Calculated properties

compound	symmetry	case	method	remark	density of states N(E) averaged over approximately E<sub>F</sub> ± 0.4 eV [states/eV per atom]
hexagonal BaAuCu	P-6m2, #187	silver dopant on a gold site, 1 in 8	HISS	doubtful	0.330